DFT results

Task: estimate the r²SCAN result for Na<sub>2</sub>BiSbO<sub>4</sub> (space group C2).
Answer: volume of the conventional unit cell 247.1 Å³, number of atoms in the cell 16 and volume per atom 15.45 Å³

Task: estimate the r2SCAN+U result for CuRhTiO<sub>4</sub> (space group P4<sub>1</sub>22).
Answer: volume of the conventional unit cell (28 atoms) 304.4 Å³

Task: estimate the r2SCAN+U+rVV10 result for PbV(OH)<sub>2</sub>F<sub>3</sub> (space group P-1).
Answer: volume of the conventional unit cell (Z = 2) 205.0 Å³ and volume per atom 11.39 Å³

Q: What does HSE give for Nb<sub>3</sub>Te<sub>4</sub> (space group P6<sub>3</sub>/m)?
A: The volume of the conventional unit cell is 361.5 Å³ and the number of formula units Z is 2.

Q: What does GGA-PBEsol give for Y<sub>5</sub>RuAl<sub>4</sub> (space group P4/mmm)?
A: The volume of the conventional unit cell (Z = 1) is 218.7 Å³ and the volume per atom is 21.87 Å³.

Q: What does r²SCAN give for Ti5In3 (space group P63/mcm)?
A: The volume of the conventional unit cell is 309.1 Å³ and the number of formula units Z is 2.

Task: estimate the GGA-PBEsol result for InAlB2N4 (space group R3m).
Answer: volume of the conventional unit cell (hexagonal axes) 221.7 Å³, number of atoms in the cell 24 and volume per atom 9.238 Å³

Task: estimate the DFT-LDA result for Cd<sub>2</sub>BeSe<sub>3</sub> (space group P3m1).
Answer: volume of the conventional unit cell (6 atoms) 139.9 Å³

Task: estimate the MACE-MPA-0 (machine-learned potential) result for ordered Al<sub>0.5</sub>Ga<sub>0.5</sub>N (space group P3m1).
Answer: volume of the conventional unit cell (4 atoms) 44.81 Å³

Task: estimate the PET-OMat-S (machine-learned potential) result for Zr<sub>4</sub>Ti<sub>3</sub>Al<sub>5</sub>V<sub>4</sub> (space group I4mm).
Answer: volume of the conventional unit cell 550.8 Å³ and number of formula units Z 2

Q: What does r²SCAN give for MnNiAs (space group R3m)?
A: The volume of the conventional unit cell (hexagonal axes, Z = 9) is 387.7 Å³.

Task: estimate the GGA-PBE result for Mg<sub>2</sub>Mn<sub>2</sub>N (space group P4/mmm) (remark: not the ground state).
Answer: volume of the conventional unit cell (Z = 1) 69.09 Å³

Task: estimate the r²SCAN result for Mn<sub>13</sub>Fe<sub>2</sub> (space group P-1).
Answer: volume of the conventional unit cell (Z = 1) 211.6 Å³

Q: What does PET-OMat-S (machine-learned potential) give for Mo<sub>2</sub>P<sub>3</sub> (space group C2/m)?
A: The volume of the conventional unit cell is 314.2 Å³, the number of formula units Z is 4 and the volume per atom is 15.71 Å³.

Task: estimate the r²SCAN result for YbPO<sub>4</sub> (space group I4<sub>1</sub>/a).
Answer: volume of the conventional unit cell (24 atoms) 251.8 Å³ and volume per atom 10.49 Å³

Task: estimate the GGA-PBE result for AcPt<sub>3</sub>Zn<sub>2</sub> (space group P6/mmm).
Answer: volume of the conventional unit cell 113.4 Å³ and number of atoms in the cell 6